* LaAuS2(001) surface [No. 51], 5.8 Å film: PBEsol surface electron affinity 3.3 eV
* BaNiO2(110) surface [No. 63], Ba-terminated, with O beneath, from the bulk band edges: HSE06 surface electron affinity 0.2 eV
* MgCdZnTe3(010) surface [No. 44], 8.9 Å film: PBEsol surface electron affinity 3.6 eV
* LaPdAs(11-20) surface [No. 194], 4.4 Å film: r2SCAN surface electron affinity 3.3 eV
* Sr3As2(010) surface [No. 71], 6.0 Å film: sX-LDA surface electron affinity 2.6 eV
* Cu2C3N3H5I2(102) surface [No. 2], H-terminated, with CN beneath, from the bulk band edges: r²SCAN+rVV10 surface electron affinity 2.7 eV